Q: What does r²SCAN give for Pd3Pt7Cu2 [#10]?
A: The calculated SOC-corrected band gap is 0.00 eV.

Task: estimate the HSE result for RbGaTe [#63].
Answer: calculated SOC-corrected band gap 0.00 eV